bismuth tungsten oxide (Bi2WO6) (Aea2), under uniaxial strain of +1.6% in the [001] direction
functional: DFT-PBEsol
directionally averaged hole effective mass (harmonic mean): 3.499 m_0
E_strain: 1.364 meV/atom
uniaxial stress (tension positive): 2.166 GPa